First-principles data

According to r²SCAN+rVV10, Rb2ReI4Br2 [C2/m] has an electron mass (at 4° from a) of 2.0 m_e, an electron mass (at 4° from the normal to the ab plane) of 3.8 m_e and an electron mass (along b) of 5.9 m_e.